Simulation summary

We ran PBEsol on fluorite-type LaH2 (Fm-3m, no. 225) (remark: without LO-TO splitting) and found that its highest Γ-point phonon frequency is 962 1/cm.
We ran r2SCAN on LiPbSCl (P4/mmm, no. 123) (remark: without LO-TO splitting) and found that its highest Γ-point phonon frequency is 172 1/cm.
When argutite (GeO2) ((001)-plane biaxial strain: -3.6%) is calculated with PBE (remark: without LO-TO splitting), the highest Γ-point phonon frequency is 828 1/cm. Measurements on unstrained GeO2 (rutile, P42/mnm) find a highest zone-centre phonon of 870 cm⁻¹ (single crystal, B2g, Raman).
When TiTaN2 (P-3m1, no. 164) is calculated with MACE-MPA-0 (machine-learned potential) (remark: without LO-TO splitting), the highest Γ-point phonon frequency is 463 1/cm.